First-principles data

niobium iridium silicide (NbIrSi) (F4̄3m, No. 216) | PBEsol | lowest optical phonon frequency at Γ (imaginary shown as negative) 236.5 cm^-1 | average linear CTE at room temperature 5.021 ×10⁻⁶ K⁻¹ | heat-capacity-weighted average of the mode Grüneisen parameters at room temperature 1.525 | constant-pressure heat capacity at room temperature 67.65 J/(mol K) | S(298.15 K) 78.99 J/(mol K) | birefringence Δn (n_e − n_o) 0.000
NaHg₂ intermetallic (P6/mmm, No. 191) | r2SCAN | energy above the convex hull 0.0 meV per atom | cohesive energy (E_coh) 0.94 eV per atom | DOS at the Fermi level 0.32 per eV per atom | unrenormalised electronic heat capacity coefficient 2.28 mJ/(mol K²) | crystal density 9.67 g/cm³ | formation energy with SOC -0.296 eV per atom; vs experimental value: density 9.96 g/cm³ (modified AlB2 type, X-ray density from lattice parameters), formation enthalpy -18.2 kcal/mol (298 K)
Hf₂V₃Pt intermetallic (R3̄m, No. 166) | PBEsol+DMFT | Sommerfeld constant 14.118 mJ/(mol K²)
La₄Ir₂Au intermetallic (Pnma, No. 62) | r2SCAN | energy above the convex hull 0.0 meV per atom | cohesive energy (E_coh) 5.59 eV per atom | DOS at the Fermi level 0.62 per eV per atom | unrenormalised electronic heat capacity coefficient 10.15 mJ/(mol K²) | crystal density 9.26 g/cm³ | formation energy with SOC -0.795 eV per atom
beta-Cr2N (P-31m), -0.8% uniaxial strain along [0001] | PBEsol+DMFT | Sommerfeld constant 12.183 mJ/(mol K²)
strontium silver nickel chloride (SrAg₂NiCl₈) (P2/m, No. 10) | r2SCAN+U+rVV10 | energy above the convex hull 102 meV per atom | DOS at the Fermi level 0.33 per eV per atom | unrenormalised electronic heat capacity coefficient 9.4 mJ/(mol K²) | crystal density 3.74 g/cm³
francium copper vanadium telluride (Fr₂Cu₂VTe₄) (C222, No. 21) | r2SCAN+rVV10 | energy above the convex hull 0.0 meV per atom | DOS at the Fermi level 0.27 per eV per atom | unrenormalised electronic heat capacity coefficient 5.76 mJ/(mol K²) | crystal density 6.43 g/cm³ | formation energy with SOC -0.658 eV per atom
ScCo₃GeC (P6/mmm, No. 191) | r2SCAN | energy above the convex hull 51 meV per atom | cohesive energy (E_coh) 5.24 eV per atom | DOS at the Fermi level 0.25 per eV per atom | unrenormalised electronic heat capacity coefficient 3.48 mJ/(mol K²) | crystal density 7.39 g/cm³
BaMg5Si2 (Immm) | r2SCAN | energy above the convex hull 20 meV per atom | cohesive energy (E_coh) 2.74 eV per atom | DOS at the Fermi level 0.22 per eV per atom | unrenormalised electronic heat capacity coefficient 4.16 mJ/(mol K²) | crystal density 2.74 g/cm³
titanium copper zinc carbide (Ti₄CuZnC₂) (P6̄m2, No. 187) | r2SCAN | energy above the convex hull 106 meV per atom | cohesive energy (E_coh) 5.46 eV per atom | DOS at the Fermi level 0.56 per eV per atom | unrenormalised electronic heat capacity coefficient 10.56 mJ/(mol K²) | crystal density 5.38 g/cm³
IrO(PO4) (C2/c) | r2SCAN | heat capacity at constant volume (50 K) 14.7 J/(mol K) | heat capacity at constant volume (100 K) 41.3 J/(mol K) | heat capacity at constant volume (200 K) 85.4 J/(mol K) | heat capacity at constant volume (298 K) 114.1 J/(mol K) | heat capacity at constant volume (600 K) 151.9 J/(mol K) | heat capacity at constant volume (1000 K) 165.9 J/(mol K)
Ca₅MgAg₄ intermetallic (P4/mmm, No. 123) | r2SCAN | energy above the convex hull 41 meV per atom | cohesive energy (E_coh) 2.59 eV per atom | DOS at the Fermi level 0.90 per eV per atom | unrenormalised electronic heat capacity coefficient 21.2 mJ/(mol K²) | crystal density 4.15 g/cm³